At the r²SCAN+U level, tetragonal spinel cadmium manganite shows a formation energy from the elements of -1.85 eV/atom. According to TPSS, Hf2O (P-3m1) (remark: doubtful: it includes the strain energy of another functional's geometry) has a formation energy from the elements of -1.81 eV/atom. Measurements on CaMgSiO4 (Pnma) find a formation enthalpy of -2250 kJ/mol (monticellite, 298 K). At the revPBE+D3 level, calcium magnesium orthosilicate olivine shows a formation energy from the elements of -2.98 eV/atom. According to PBEsol, Ni2AuIn (Pm-3m) has a formation energy from the elements of -0.08 eV/atom. According to BEEF-vdW, Zr4AuSnC2 (P-6m2) has a formation energy from the elements of -0.76 eV/atom. According to r²SCAN+rVV10, RaIn2Po4 (I422) has a formation energy from the elements of -0.73 eV/atom. According to r2SCAN, PrIrP (I41md) has a formation energy from the elements of -1.27 eV/atom. According to r2SCAN, CrHf₂Ir (Fm3̄m) has a formation energy from the elements of -0.48 eV/atom.